Computed values

Rb2Gd4Cu4S9 in C2/m, T/K = 300
functional: r2SCAN
frequency below which heat is carried (50%): 34 cm-1
frequency below which heat is carried (90%): 98 cm-1

Ba4Mn3O10 in Cmce, T/K = 300
functional: r²SCAN+U
frequency below which heat is carried (50%): 53 cm-1
frequency below which heat is carried (90%): 267 cm-1

Na6PbO5 in I4mm, T/K = 300
functional: r2SCAN
frequency below which heat is carried (50%): 56 cm-1
frequency below which heat is carried (90%): 191 cm-1

BeAl2SiN4 in I-42m, T/K = 600
functional: r2SCAN
frequency below which heat is carried (50%): 200 cm-1
frequency below which heat is carried (90%): 393 cm-1